## B2 YIr
r2SCAN results
remark: the magnetic order is undecided
maximum magnetic moment on an individual atom: 0.22 μ_B
magnetisation μ_0M: 0.00 T
absolute spin polarisation at the Fermi level: 0.00 %
magnetic energy difference ΔE = E_other − E_FM (lowest-energy other order): -3 meV per magnetic atom